formula & space group & system & functional & phonon-limited electrical resistivity at 300 K (r2SCAN, including any spin-orbit correction) [μΩ·cm] & r2SCAN electron-phonon resistivity at 300 K in the lowest-resistivity direction, including any SOC correction [μΩ·cm] & r2SCAN electrical resistivity anisotropy ratio (max/min, including any SOC correction) & electron mean free path λ at 300 K (r2SCAN, with any SOC correction) [nm] & τ_Drude(300 K) [fs] & 300 K resistivity of 8-nm-wide square nanowires from r2SCAN, corrected for spin-orbit interaction where applicable [μΩ·cm] \\
\hline
TiWSi4 & F222 & spin-orbit: if heavy & the Boltzmann equation for a metal (on r²SCAN's electron-phonon coupling, with PBEsol's spin-orbit correction) & 26.83 & 22.91 & 1.38 & 9.9 & 16.8 & 41.7 \\